Q: What does r2SCAN+rVV10 with HSE06 band edges give for an As atom occupying a Se lattice site (AsSe) in B1 lead selenide (optimal growth conditions for forming the defect)?
A: The formation energy (EF = Eg/2) is 0.16 eV.

Task: estimate the r2SCAN with HSE06 band edges result for a Mg monovacancy (VMg) in magnesium tin oxide MgSn2O3 (Pnma) (optimal growth conditions for forming the defect).
Answer: formation energy (EF = Eg/2) 1.29 eV